Simulation summary

| formula | space group | theory | r²SCAN bandgap excluding SOC [eV] | measured |
|---|---|---|---|---|
| In$_{2}$O$_{3}$ | No. 12 | DFT-r2SCAN | 1.56 | In2O3 (cubic, Ia-3): band gap 2.8 eV |
| InGa3O6 | Cm | DFT-r2SCAN | 2.34 | (In0.25Ga0.75)2O3 (alloy): band gap 4.55 eV (PLD film) |
| BeCaO$_{2}$ | No. 152 | DFT-r2SCAN | 5.87 | - |
| CuKSeBr$_{6}$ | No. 5 | DFT-r2SCAN | 1.01 | - |
| RbLiTeS3 | Cmcm | DFT-r2SCAN | 0.13 | - |
| V$_{2}$Cd$_{3}$O$_{8}$ | No. 64 | DFT-r2SCAN | 3.15 | - |
| SnZnBaS$_{4}$ | No. 43 | DFT-r2SCAN | 2.79 | band gap 3.25 eV (orthorhombic) |
| InAg$_{4}$F$_{7}$ | No. 2 | DFT-r2SCAN | 0.70 | - |